Calculated properties

Nd2MgIrO6 (P21/c) | r2SCAN | V/N: 12.1 Å3/atom
tetragonal ZnGa2SiSb4 (I-42m), temperature: 600, bands: hse06, carriers: electrons, doping: 19 | perturbation theory (r2SCAN) | high-frequency dielectric constant used as input to AMSET: 14.6
orthorhombic CuBiS2 (copper bismuth sulfide) (Pnma) | r2SCAN | calculated band gap: 0.73 eV; vs experimental value: band gap 1.65 eV
a-O0.625Al0.25Si0.125, H replacing O (HO), avg. over sites, E_F = 0 at the VBM, H2 and O2 molecule references | HSE06 (remark: this method failed its lab check; a learned potential made the glass; HSE06 spreads holes too much in silica) | formation energy in charge state +1: 1.79 eV | formation energy in charge state 0: 6.80 eV
triclinic silver(II) hexafluoroantimonate (P-1) | r2SCAN+rVV10 | ratio of bulk modulus to shear modulus: 2.29 | longitudinal wave speed c_L: 2.85 km s⁻¹ | transverse sound velocity: 1.50 km s⁻¹ | mean sound speed: 1.68 km s⁻¹ | Debye temperature (Θ_D): 209 K | glass limit of κ_lat: 0.57 W/(m·K)
monoclinic Ta11IrSi24 (tantalum iridium silicide) (C2) | r2SCAN | shear elastic modulus: 147 GPa | Young's modulus: 353 GPa
tetragonal Sr-Pt-Ag compound Sr4PtAg (P4/mmm) | r2SCAN | absorption cross section per particle volume (C_abs/V) for a small sphere immersed in water, 400 to 700 nm: 54 μm²/μm³ | absorption cross section per particle volume (C_abs/V) for a small sphere immersed in water, 700 to 1350 nm: 5.8 μm²/μm³
YB4(100) [P4/mbm]/MnPt(110) [P4/mmm] | r2SCAN+rVV10 | work of separation: 3.17 J/m² | shortest interatomic distance across the interface: 2.12 angstrom | contact potential difference: -0.771 eV
Y5Rh3 (P4/ncc) | r2SCAN | Y–Rh nearest-neighbor distance: 2.85 angstrom
ZrO2(11-1) [P2_1/c]/Ba3As14(001) [P2_1/c] | r2SCAN+rVV10 | work of separation: 0.35 J/m² | shortest interatomic distance across the interface: 1.90 angstrom | interfacial dipole: -0.19 eV
orthorhombic tungstia (P2_12_12_1) | r2SCAN | second-order elastic constant C44: 56.9 GPa | second-order elastic constant C55: 63.5 GPa | second-order elastic constant C66: 48.3 GPa
rhombohedral Zr-Mn-Os compound Zr2MnOs3 (R-3m) | r2SCAN | absorption cross section per particle volume (C_abs/V) for a small sphere immersed in water, 400 to 700 nm: 11 μm²/μm³ | absorption cross section per particle volume (C_abs/V) for a small sphere immersed in water, 700 to 1350 nm: 3.3 μm²/μm³
tetragonal cadmium oxyorthosilicate (P4/nmm) | r2SCAN with spin–orbit coupling | undoped thermopower S at 900 K with relaxation time inversely proportional to the DOS: -836 μV/K
film of TiAl3(101) [I4/mmm] on Sr3GeO(100) [Pnma] | r2SCAN+rVV10 with HSE06 band edges (remark: this method failed a lab check: a barrier's change between two metals on one substrate) | n-type Schottky barrier height: 0.66 eV | p-type Schottky barrier height: 0.00 eV
rhombohedral La2YAlO6 (lanthanum yttrium aluminum oxide) (R-3) | PET-OMAD-S (machine-learned potential) | polycrystalline shear modulus in the Voigt-Reuss-Hill approximation: 55.15 GPa | modulus of elasticity (Hill average): 146.2 GPa | second-order elastic constant C11: 215.9 GPa | second-order elastic constant C12: 112.8 GPa | second-order elastic constant C13: 98.72 GPa | second-order elastic constant C33: 205.2 GPa
monoclinic In2Sb2SeTe5 (Cm), neutral missing Te atom (VTe) (site 3 of 5), 30-atom supercell, referenced to the pure elements | r2SCAN (remark: doubtful: it includes the strain energy of another functional's geometry) | defect formation energy: 1.24 eV
orthorhombic Sr3Sb4S9 (Pna2_1) | r2SCAN+rVV10 | second-order elastic constant C44: 23.9 GPa | second-order elastic constant C55: 32.7 GPa | second-order elastic constant C66: 27.2 GPa
rhombohedral NaLi2CuF6 (sodium lithium copper fluoride) (R3) | r2SCAN | depth of the opposite-spin VBM below the overall VBM: 0.37 eV | onset of opposite-spin states above the bottom of the conduction band: 5.73 eV
rhombohedral LaAl3(BO3)4 (R32) | r2SCAN | second-order elastic constant C11: 391 GPa | second-order elastic constant C12: 203 GPa | second-order elastic constant C13: 106 GPa | second-order elastic constant C33: 245 GPa | second-order elastic constant C44: 74.3 GPa | second-order elastic constant C14: 19.5 GPa
tetragonal La-Pt-Ag-Sn compound La2Pt4AgSn3 (P-4m2) | r2SCAN | Fermi-level DOS projected onto La 5d orbitals (per eV per La atom): 0.74 | Fermi-level DOS projected onto La 4f orbitals (per eV per La atom): 0.088 | Fermi-level DOS projected onto Pt 5d orbitals (per eV per Pt atom): 0.30 | Fermi-level DOS projected onto Ag 4d orbitals (per eV per Ag atom): 0.075 | Fermi-level DOS projected onto Sn 5s orbitals (per eV per Sn atom): 0.036 | Fermi-level DOS projected onto Sn 5p orbitals (per eV per Sn atom): 0.51
hexagonal ordered Mg0.5Zn0.5Au (P6_3/mmc) | r2SCAN | reflectivity at 450 nm: 64 % | reflectivity at 550 nm: 62 % | reflectivity at 633 nm: 68 % | reflectivity at 650 nm: 75 %
Ac4N2Se2O (Cm) | PBEsol | low-frequency dielectric constant: 15.7
orthorhombic AgBC4P2N2 (Cmm2) | r2SCAN+D3(BJ) | mean high-frequency relative permittivity: 3.051 | directionally averaged long-wavelength refractive index: 1.747
WxCr1−xB (x = 0.25) (I4_1/amd), random mixed crystal | r2SCAN | mixing energy: 17.0 meV atom⁻¹ | interaction parameter of mixing Ω_mix: 0.182 eV per shared site | net spin magnetic moment per atom: 0.00 μ_B/atom | density: 8.94 g/cc | deviation from Vegard's law, (V − V_Vegard)/V_Vegard: 1.9 %
Mn2CuGe2 (Pmma) | r2SCAN | second-order elastic constant C44: 51.0 GPa | second-order elastic constant C55: 43.4 GPa | second-order elastic constant C66: 65.6 GPa
CaScPt2 (P4/mmm) | r2SCAN | interband contribution to ε_2 at 3 eV: 4.4 | interband contribution to ε_2 at 5 eV: 12
ZrSe2/MoxW1−xTe2 (x = 0.25) van der Waals heterostructure | r2SCAN+rVV10 with HSE06 band edges (remark: unreliable, as it has next to no gap) | conduction band lineup (top layer measured from the bottom layer): -1.155 eV
triclinic Na2Co(SeO4)2·2H2O (P-1) | r2SCAN+U | second-order elastic constant C45: 0.1 GPa | second-order elastic constant C46: -0.1 GPa | second-order elastic constant C56: 3.3 GPa
alpha-quartz silicon(IV) oxide, Zr replacing Si next to S replacing O (ZrSi–SO) | PBE0 | (+1/0) defect level above the top of the valence band: 2.62 eV | (0/-1) defect level above the top of the valence band: 7.45 eV
hexagonal Mg-Pd compound Mg5Pd (P-62m) | r2SCAN | average Bader charge of Mg: 1.26 e | average Bader charge of Pd: -4.19 e
trigonal CaPtGeO6 (P-31c) | r2SCAN | mean Ca on-site force constant: 102 N/m | mean Pt on-site force constant: 763 N/m | mean Ge on-site force constant: 327 N/m | mean O on-site force constant: 225 N/m
SrSn2Bi (P4/mmm) | r2SCAN+rVV10 | interband contribution to ε_2 at 0.5 eV: 70 | interband contribution to ε_2 at 0.75 eV: 66 | interband contribution to ε_2 at 1 eV: 55 | interband contribution to ε_2 at 1.25 eV: 38 | interband contribution to ε_2 at 1.5 eV: 31 | interband contribution to ε_2 at 2 eV: 16